Ti2B2C (R-3m)
functional: r²SCAN
net moment: 0.00 μB/formula unit

Cs2Sr2NpS6 (C2/m)
functional: r2SCAN+rVV10
magnetic moment: 0.00 μB per formula unit

Zr2TaC2 (C2/c)
functional: r²SCAN
net magnetic moment: 0.00 μB per formula unit

MnAl3 (I4/mmm)
functional: r²SCAN
net magnetic moment: 0.00 μB/formula unit

ScZrCN (R3m)
functional: r²SCAN
net moment m per formula unit: 0.00 μB

Sr3CoPdO5 (C222_1)
functional: r2SCAN+U
total spin moment: 0.00 μB per formula unit

NiNb8Si2Te8 (I222)
functional: r2SCAN+rVV10
net magnetic moment: 0.00 μB/formula unit

YAgGe (P-62m)
functional: r²SCAN
total spin moment: 0.00 μB/formula unit

K2Ac2RhO7 (R-3c)
functional: r²SCAN
magnetic moment: 0.00 μB/formula unit

Pr3Mg5Te8 (P3m1)
functional: r²SCAN
remark: 4f moments left out
net magnetic moment: 0.00 μB per formula unit

NiCu3O6 (Cmmm)
functional: MS0
magnetic moment: 4.33 μB/formula unit

KMgBO3 (P2_13)
functional: HSEsol
net magnetic moment: 0.00 μB/formula unit